r2SCAN+rVV10 predicts that Pm-3m NbRh3(100) on Pm-3m Ti3AlC(100) has a work of separation of 4.76 J/m², a shortest distance across of 2.05 Å and a contact potential of 0.259 eV.
r2SCAN+rVV10 gives the In(110) (I4/mmm)/Ni3N(0001) (P6322) interface a work of separation of 2.85 J/m², a shortest distance across of 2.51 Å and a contact potential of -1.17 eV.